Calculated properties

tetragonal Cu1 O1 (#131) by r2SCAN → specific heat c at T = 300 K 0.500 J/(g K)